Computed values

- ZnGaAlSe4 (space group I-4): DFT-r2SCAN position of the strongest infrared absorption band 363 1/cm, intensity of the strongest infrared line 499 km/mol, sum of IR intensities 1733 km/mol, maximum polar LO phonon wavenumber 382 1/cm
- PdSb₂F₁₂ (space group P1̄): r2SCAN+rVV10 and r2SCAN position of the strongest infrared absorption band 487 1/cm, intensity of the strongest infrared line 508 km/mol, sum of IR intensities 2895 km/mol, maximum polar LO phonon wavenumber 718 1/cm
- RbLaO₂ (space group R3̄m): DFT-r2SCAN position of the strongest infrared absorption band 193 1/cm, intensity of the strongest infrared line 2178 km/mol, sum of IR intensities 2770 km/mol, maximum polar LO phonon wavenumber 474 1/cm
- CaV₃O₈ (space group C2/m): PBEsol+U position of the strongest infrared absorption band 682 1/cm, intensity of the strongest infrared line 4034 km/mol, sum of IR intensities 18933 km/mol, maximum polar LO phonon wavenumber 997 1/cm
- tolovkite (IrSbS) (space group P213): DFT-r2SCAN position of the strongest infrared absorption band 213 1/cm, intensity of the strongest infrared line 266 km/mol, sum of IR intensities 555 km/mol, maximum polar LO phonon wavenumber 358 1/cm
- NaCN₂H (space group Pbcm): DFT-r2SCAN position of the strongest infrared absorption band 2170 1/cm, intensity of the strongest infrared line 1044 km/mol, sum of IR intensities 2151 km/mol, maximum polar LO phonon wavenumber 3467 1/cm
- Cu(PF6)F (space group Imma): r2SCAN and HSE06 position of the strongest infrared absorption band 732 1/cm, intensity of the strongest infrared line 850 km/mol, sum of IR intensities 2923 km/mol, maximum polar LO phonon wavenumber 990 1/cm
- 15R-SiC: DFT-r2SCAN position of the strongest infrared absorption band 800 1/cm, intensity of the strongest infrared line 1691 km/mol, sum of IR intensities 2590 km/mol, maximum polar LO phonon wavenumber 978 1/cm [experimental value: SiC (phase not stated): zone-centre LO phonon = 29.15 THz, or 972.3 cm⁻¹]
- spinel Dy₂CdS₄: r2SCAN+rVV10 and r2SCAN position of the strongest infrared absorption band 187 1/cm, intensity of the strongest infrared line 1988 km/mol, sum of IR intensities 3060 km/mol, maximum polar LO phonon wavenumber 327 1/cm
- RbBe₂F₅ (space group C2): DFT-r2SCAN position of the strongest infrared absorption band 938 1/cm, intensity of the strongest infrared line 888 km/mol, sum of IR intensities 2924 km/mol, maximum polar LO phonon wavenumber 1050 1/cm
- Ca₂InMoO₆ (space group P2₁/c): r2SCAN+U and HSE06 position of the strongest infrared absorption band 586 1/cm, intensity of the strongest infrared line 1208 km/mol, sum of IR intensities 11094 km/mol, maximum polar LO phonon wavenumber 760 1/cm
- Sr₃Mn₂O₇ (space group I4/mmm): r2SCAN+U and PBEsol+U position of the strongest infrared absorption band 270 1/cm, intensity of the strongest infrared line 8001 km/mol, sum of IR intensities 19626 km/mol, maximum polar LO phonon wavenumber 688 1/cm
- tavorite-type LiV(PO₄)F: r2SCAN+U and HSE06 position of the strongest infrared absorption band 996 1/cm, intensity of the strongest infrared line 1469 km/mol, sum of IR intensities 6868 km/mol, maximum polar LO phonon wavenumber 1197 1/cm
- MgHgSeS (space group R3m): r2SCAN+rVV10 and r2SCAN position of the strongest infrared absorption band 318 1/cm, intensity of the strongest infrared line 504 km/mol, sum of IR intensities 1227 km/mol, maximum polar LO phonon wavenumber 348 1/cm
- Cs3Mo2Cl9 (space group P63/mmc): r2SCAN+U+rVV10 and HSE06 position of the strongest infrared absorption band 321 1/cm, intensity of the strongest infrared line 552 km/mol, sum of IR intensities 1298 km/mol, maximum polar LO phonon wavenumber 340 1/cm
- hexagonal perovskite Ba₃YbRu₂O₉: PBEsol+U position of the strongest infrared absorption band 604 1/cm, intensity of the strongest infrared line 7031 km/mol, sum of IR intensities 19326 km/mol, maximum polar LO phonon wavenumber 731 1/cm
- KCo(HCO₂)₃ (space group P6₃22): r2SCAN+U and HSE06 position of the strongest infrared absorption band 1580 1/cm, intensity of the strongest infrared line 2877 km/mol, sum of IR intensities 6728 km/mol, maximum polar LO phonon wavenumber 3033 1/cm
- LaInTe₂ (space group Amm2): r2SCAN+rVV10 and r2SCAN position of the strongest infrared absorption band 92 1/cm, intensity of the strongest infrared line 356 km/mol, sum of IR intensities 1208 km/mol, maximum polar LO phonon wavenumber 168 1/cm
- sulvanite-type Cu₃TaTe₄: r2SCAN+rVV10 and r2SCAN position of the strongest infrared absorption band 226 1/cm, intensity of the strongest infrared line 82.9 km/mol, sum of IR intensities 107 km/mol, maximum polar LO phonon wavenumber 228 1/cm
- BaSrMnO₄ (space group I4mm): r2SCAN+U and HSE06 position of the strongest infrared absorption band 230 1/cm, intensity of the strongest infrared line 6564 km/mol, sum of IR intensities 9866 km/mol, maximum polar LO phonon wavenumber 674 1/cm
- Sr₃Fe₂O₅Br₂ (space group I4/mmm): r2SCAN+U+rVV10 and HSE06 position of the strongest infrared absorption band 294 1/cm, intensity of the strongest infrared line 3689 km/mol, sum of IR intensities 8217 km/mol, maximum polar LO phonon wavenumber 803 1/cm
- CaMgSnO₄ (space group Imma): DFT-r2SCAN position of the strongest infrared absorption band 385 1/cm, intensity of the strongest infrared line 1268 km/mol, sum of IR intensities 4279 km/mol, maximum polar LO phonon wavenumber 701 1/cm
- BaMgZn₂F₈ (space group P1̄): DFT-r2SCAN position of the strongest infrared absorption band 408 1/cm, intensity of the strongest infrared line 520 km/mol, sum of IR intensities 2706 km/mol, maximum polar LO phonon wavenumber 554 1/cm
- CuCd2InS4 (space group I-42m): DFT-r2SCAN position of the strongest infrared absorption band 238 1/cm, intensity of the strongest infrared line 1097 km/mol, sum of IR intensities 2115 km/mol, maximum polar LO phonon wavenumber 322 1/cm
- VSb(PO₄)₂ (space group P2₁/m): r2SCAN+U and HSE06 position of the strongest infrared absorption band 1149 1/cm, intensity of the strongest infrared line 2738 km/mol, sum of IR intensities 11587 km/mol, maximum polar LO phonon wavenumber 1303 1/cm
- Bi₆ZrO₈(PO₄)₂ (space group C2): DFT-r2SCAN position of the strongest infrared absorption band 890 1/cm, intensity of the strongest infrared line 2878 km/mol, sum of IR intensities 26726 km/mol, maximum polar LO phonon wavenumber 1164 1/cm
- TiSnO4 (space group I-4m2): DFT-r2SCAN position of the strongest infrared absorption band 262 1/cm, intensity of the strongest infrared line 2374 km/mol, sum of IR intensities 8783 km/mol, maximum polar LO phonon wavenumber 824 1/cm
- Zn₄P₆N₁₂S (space group I4̄3m): DFT-r2SCAN position of the strongest infrared absorption band 1028 1/cm, intensity of the strongest infrared line 12710 km/mol, sum of IR intensities 27323 km/mol, maximum polar LO phonon wavenumber 1151 1/cm
- Er₂O₂Se (space group P3̄m1): DFT-r2SCAN position of the strongest infrared absorption band 364 1/cm, intensity of the strongest infrared line 1869 km/mol, sum of IR intensities 3367 km/mol, maximum polar LO phonon wavenumber 567 1/cm
- MgZn₂Se₃ (space group Cc): DFT-r2SCAN position of the strongest infrared absorption band 288 1/cm, intensity of the strongest infrared line 198 km/mol, sum of IR intensities 1275 km/mol, maximum polar LO phonon wavenumber 316 1/cm
- Ca(OH)Cl (space group P6₃mc): DFT-r2SCAN position of the strongest infrared absorption band 659 1/cm, intensity of the strongest infrared line 452 km/mol, sum of IR intensities 1412 km/mol, maximum polar LO phonon wavenumber 3752 1/cm
- YNi(SO₄)(OH)₃ (space group Pnma): r2SCAN+U and HSE06 position of the strongest infrared absorption band 1099 1/cm, intensity of the strongest infrared line 980 km/mol, sum of IR intensities 8830 km/mol, maximum polar LO phonon wavenumber 3641 1/cm